Calculated properties

| compound | space group | functional | result |
|---|---|---|---|
| NaCa2IO6 | P21/c | r2SCAN meta-GGA | root mean square displacement (RMSD) of I along the crystallographic a axis at 298 K 0.062 Å; rms displacement of I along the b axis at 298 K 0.059 Å; √⟨u_c²⟩ of I at 298 K 0.062 Å; root mean square displacement (RMSD) of O along the crystallographic a axis at 298 K 0.093 Å; rms displacement of O along the b axis at 298 K 0.090 Å; √⟨u_c²⟩ of O at 298 K 0.097 Å |
| CsCoScSe3 | Cmcm | r2SCAN+rVV10 | root mean square displacement (RMSD) of Sc along the crystallographic a axis at 298 K 0.093 Å; rms displacement of Sc along the b axis at 298 K 0.120 Å; √⟨u_c²⟩ of Sc at 298 K 0.098 Å; root mean square displacement (RMSD) of Se along the crystallographic a axis at 298 K 0.100 Å; rms displacement of Se along the b axis at 298 K 0.111 Å; √⟨u_c²⟩ of Se at 298 K 0.100 Å |
| tetragonal PdCrSnO6 | P42nm | r2SCAN meta-GGA | √⟨u_c²⟩ of Pd at 298 K 0.045 Å; root mean square atomic displacement (Pd, ⊥ c, 298 K) 0.050 Å; √⟨u_c²⟩ of Cr at 298 K 0.050 Å; root mean square atomic displacement (Cr, ⊥ c, 298 K) 0.059 Å; √⟨u_c²⟩ of Sn at 298 K 0.049 Å; root mean square atomic displacement (Sn, ⊥ c, 298 K) 0.059 Å |
| monoclinic Sr5MnS6 | C2/m | r2SCAN+rVV10 | root mean square displacement (RMSD) of Sr along the crystallographic a axis at 298 K 0.093 Å; rms displacement of Sr along the b axis at 298 K 0.092 Å; √⟨u_c²⟩ of Sr at 298 K 0.093 Å; root mean square displacement (RMSD) of Mn along the crystallographic a axis at 298 K 0.163 Å; rms displacement of Mn along the b axis at 298 K 0.178 Å; √⟨u_c²⟩ of Mn at 298 K 0.167 Å |